First-principles data

At the DFT (r2SCAN) level, ZrScP2 (space group P63/mmc, #194) (spin-orbit: if heavy) shows a phonon-limited resistivity at 300 K along the best direction in r2SCAN, with any correction for spin-orbit coupling of 34.34 μΩ cm, a ratio of the highest to the lowest resistivity by direction in r2SCAN, with any correction for spin-orbit coupling of 1.25, a phonon-limited resistivity at 77 K by Ziman's formula in r2SCAN, with any correction for spin-orbit coupling of 4.72 μΩ cm, a rise of the phonon-limited resistivity with temperature at 300 K in r2SCAN, with any correction for spin-orbit coupling of 0.387 % per K, a Drude lifetime of the electrons at 300 K in r2SCAN, with any correction for spin-orbit coupling of 12.7 fs and a plasma energy in r2SCAN, with any correction for spin-orbit coupling of 3.12 eV.
According to DFT (r2SCAN), Rh4MgSc3 (space group R-3m, #166) has a phonon-limited resistivity at 300 K along the best direction in r2SCAN, with any correction for spin-orbit coupling of 5.16 μΩ cm.
At the DFT (r2SCAN) level, Y4BS3 (space group Cmmm) shows a phonon-limited resistivity at 300 K along the best direction in r2SCAN, with any correction for spin-orbit coupling of 22.93 μΩ cm.